{"compound": "IrB2", "space_group": "#59", "method": "DFT (PBEsol)", "conventional cell volume (6 atoms) [Å³]": 56.42}
{"compound": "KCuZrSe3", "space_group": "#63", "method": "r2SCAN meta-GGA", "conventional cell volume (Z = 4) [Å³]": 584.2}
{"compound": "CuAu2NiIn", "space_group": "#156", "method": "BEEF-vdW", "conventional cell volume (5 atoms) [Å³]": 92.79}
{"compound": "Ti2MnPd3Cd2", "space_group": "Fmmm", "method": "DFT (PBEsol)", "remark": "doubtful", "conventional cell volume (32 atoms) [Å³]": 499.9}
{"compound": "NaGaMo2O8", "space_group": "C2/c", "method": "r2SCAN meta-GGA", "conventional cell volume (Z = 4) [Å³]": 693.1}
{"compound": "Au2Ag7", "space_group": "#189", "method": "DFT (PBEsol)", "conventional cell volume [Å³]": 152.0, "number of formula units Z": 1, "volume per atom [Å³]": 16.89}
{"compound": "ordered FeSi0.875Ge0.125", "space_group": "#146", "method": "DFT (PBEsol)", "conventional cell volume (hexagonal axes) [Å³]": 520.2, "number of atoms in the cell": 48, "volume per atom [Å³]": 10.84}
{"compound": "Mg2La8Ag4ZnCu", "space_group": "#10", "method": "HSE06 hybrid DFT", "conventional cell volume [Å³]": 456.1, "number of formula units Z": 1}
{"compound": "Mg3HfTi2N6", "space_group": "#12", "method": "vdW-DF-cx", "conventional cell volume [Å³]": 246.0, "number of formula units Z": 2, "volume per atom [Å³]": 10.25}
{"compound": "cubic ZrN", "method": "r2SCAN+rVV10", "conventional cell volume [Å³]": 96.12, "number of formula units Z": 4, "volume per atom [Å³]": 12.01}
{"compound": "B3PSb2", "space_group": "P3m1", "method": "DFT-LDA", "conventional cell volume [Å³]": 186.1, "number of atoms in the cell": 12, "volume per atom [Å³]": 15.51}
{"compound": "Pd4Pb4GeAs", "space_group": "#8", "method": "r2SCAN+rVV10", "conventional cell volume (20 atoms) [Å³]": 426.2}